r2SCAN run on Mg3Zn2Ga (space group Cmmm, orthorhombic) finished: L* = 90, CIELAB a* = 7, b* coordinate in CIELAB colour space = 3, C* (CIELAB color) = 7
r2SCAN run on HfNi4Al3 (space group P4/mmm, tetragonal) finished: L* = 72, CIELAB a* = 0.00, b* coordinate in CIELAB colour space = -2, C* (CIELAB color) = 2